First-principles data

Calculations on Hf₃TaWReB₄ [#6] with r²SCAN yield a unit cell volume (Z = 1) of 128.3 Å³ and a volume per atom of 12.83 Å³.
Calculations on RhNiCuGa [F-43m] with PET-OMat-S (machine-learned potential) yield a unit cell volume (Z = 4) of 202.4 Å³.
With PET-OMat-S (machine-learned potential), we obtain for Mn₄Ru₄Rh₄SiGe₃ [#215] a unit cell volume of 218.1 Å³, a number of formula units Z of 1 and a volume per atom of 13.63 Å³.
Calculations on Ca₃V₂O₃S₄ [#173] with r²SCAN yield a unit cell volume (24 atoms) of 428.4 Å³.
With HSE06, we obtain for La2NiAg [R3m] a unit cell volume (hexagonal axes) of 339.4 Å³, a number of atoms in the cell of 12 and a volume per atom of 28.29 Å³.
With r²SCAN, we obtain for V4C3N [Pm-3m] a unit cell volume of 71.12 Å³ and a number of formula units Z of 1.
Calculations on ferroelectric strontium bismuth niobium oxide with r²SCAN yield a unit cell volume of 778.4 Å³ and a number of formula units Z of 4.
With r²SCAN, we obtain for MnNi₄Si₄Ge₂ [#5] a unit cell volume (22 atoms) of 305.2 Å³.
With LDA, we obtain for In2AlGaAs2Sb2 [Pm] a unit cell volume of 221.8 Å³ and a number of atoms in the cell of 8.
With r²SCAN, we obtain for CuInNO [#26] a unit cell volume of 107.6 Å³ and a number of atoms in the cell of 8.
With PBEsol, we obtain for LuIn₂Ge [#123] a unit cell volume of 86.33 Å³ and a number of atoms in the cell of 4.
With HSE06, we obtain for Al₅As₄Sb [#160] a unit cell volume (hexagonal axes) of 724.6 Å³ and a number of formula units Z of 3.
With HSE06, we obtain for Mn5Si3-type Y₅Si₃ a unit cell volume of 393.6 Å³ and a number of atoms in the cell of 16.
Calculations on Pd₂Ga₃ [#194] with PBEsol yield a unit cell volume of 167.8 Å³ and a number of atoms in the cell of 10.
With PET-MAD-S 1.6 (machine-learned potential), we obtain for Mg₄Ag₃Au [#229] a unit cell volume of 283.7 Å³ and a number of atoms in the cell of 16.
Calculations on TlHgCl2 [I4/mmm] with r2SCAN+rVV10 yield a unit cell volume (16 atoms) of 450.4 Å³ and a volume per atom of 28.15 Å³.
With r2SCAN+D3(BJ), we obtain for Hf2PtS4Te2 [Cm] a unit cell volume (18 atoms) of 429.8 Å³ and a volume per atom of 23.88 Å³.
With r²SCAN, we obtain for K₂Pb₂Ti₂O₇ [#147] a unit cell volume of 244.7 Å³ and a number of formula units Z of 1.
With RPBE, we obtain for B2 MgAu [#221] a unit cell volume (2 atoms) of 37.31 Å³.
With r²SCAN, we obtain for Ca₄Al₂Si₂O₁₁ [#5] a unit cell volume (38 atoms) of 409.6 Å³ and a volume per atom of 10.78 Å³.
With r²SCAN, we obtain for Ti₂TaW₅ [#12] a unit cell volume of 257.8 Å³ and a number of atoms in the cell of 16.
With r²SCAN, we obtain for zirconium orthogermanate (ZrGeO₄) [#12] a unit cell volume (Z = 4) of 312.7 Å³ and a volume per atom of 13.03 Å³.
Calculations on Ta2SiSeTe [P3m1] with r2SCAN+D3(BJ) yield a unit cell volume (Z = 1) of 107.7 Å³.
Calculations on Cs₃Zn₄Sb₅O₁₈ [#2] with r2SCAN+rVV10 yield a unit cell volume (Z = 2) of 933.0 Å³.
With rVV10, we obtain for Hf₂NbSe₆ [#148] a unit cell volume (hexagonal axes, 27 atoms) of 663.7 Å³ and a volume per atom of 24.58 Å³.
With r²SCAN, we obtain for MgHf₃O₄ [#221] a unit cell volume of 92.39 Å³ and a number of atoms in the cell of 8.
With r2SCAN+SOC, we obtain for Au₂CuPbTe₄ [#121] a unit cell volume (16 atoms) of 495.6 Å³ and a volume per atom of 30.98 Å³.
With vdW-DF2, we obtain for Y₂FeNiGe₄ [#38] a unit cell volume (16 atoms) of 313.8 Å³.
With r²SCAN, we obtain for double perovskite LiNd₂IrO₆ a unit cell volume (Z = 2) of 240.8 Å³.
Calculations on In3GaAl2N6 [C2] with PBEsol yield a unit cell volume (24 atoms) of 309.8 Å³ and a volume per atom of 12.91 Å³.
With r²SCAN, we obtain for AgTaMoO₆ [#163] a unit cell volume (18 atoms) of 233.6 Å³.
Calculations on ZrMoSn2S8 [C2/m] with r²SCAN yield a unit cell volume (Z = 2) of 558.6 Å³.